First-principles data

When HgFe (P4/mmm, tetragonal) is calculated with WC (remark: not the ground state), the magnetic moment is 0.00 μB per formula unit.
When Nb2Te (P4/nmm, tetragonal) is calculated with vdW-DF3-opt2, the net magnetic moment is 0.00 μB/formula unit.